Calculated properties

| formula | symmetry | theory | result |
|---|---|---|---|
| Li2AlGaTe4 | Pc | DFT-r2SCAN | cell volume 481.1 Å³; number of formula units Z 2 |
| In5Ga2AlP8 | Pm | DFT-PBEsol | cell volume 373.8 Å³; number of atoms in the cell 16 |
| Ti2CS | P6_3/mmc | DFT-r2SCAN | cell volume 99.68 Å³; number of formula units Z 2 |
| CaO | P63/mmc | DFT-r2SCAN | cell volume 66.14 Å³; number of atoms in the cell 4 |
| TiNiAg | I4mm | DFT-r2SCAN | cell volume (Z = 2) 86.94 Å³ |
| Bi2PtSnO6 | R-3 | SevenNet-0 (machine-learned potential) | cell volume (hexagonal axes) 429.3 Å³; number of atoms in the cell 30 |
| Cr | Im-3m | DFT-PBEsol | cell volume (2 atoms) 22.22 Å³ |
| Ga2TeSe | P63mc | HSE06+D3 | cell volume 224.1 Å³; number of formula units Z 2 |